With r²SCAN+rVV10 with independent particles and HSE06's gap, at 589 nm, we obtain for hexagonal AlNbO₃ (space group P6̄m2) a birefringence at 589 nm (if below the direct band gap) of 1.274 and a refractive index at 589 nm (for photon energies below the direct gap) of 2.97.